## PbScPBr$_2$ (P$\bar{6}$m2)
r²SCAN+rVV10 results
conventional cell volume: 182.3 Å³
number of atoms in the cell: 5
volume per atom: 36.45 Å³

## rosiaite-type SrSb$_2$O$_6$
PBEsol results
conventional cell volume: 131.1 Å³
number of atoms in the cell: 9
volume per atom: 14.56 Å³

## TaB$_2$PO$_8$ (R3)
r2SCAN results
conventional cell volume (hexagonal axes, Z = 9): 1686 Å³

## Nd2Cu2Cd (Cmmm)
MACE-MPA-0 (machine-learned potential) results
conventional cell volume (Z = 2): 233.4 Å³
volume per atom: 23.34 Å³

## Cr$_2$Cu$_2$Sr$_3$O$_5$S$_2$ (I4/mmm)
r2SCAN results
conventional cell volume: 394.5 Å³
number of formula units Z: 2
volume per atom: 14.09 Å³

## La$_4$B$_2$N$_5$ (C2/m)
r2SCAN results
conventional cell volume (Z = 2): 329.3 Å³

## Sb2Se3 (Cmce)
SCAN results
conventional cell volume (Z = 4): 565.8 Å³

## L12 Al$_3$Zr (Pm$\bar{3}$m)
optB88-vdW results
conventional cell volume (Z = 1): 70.64 Å³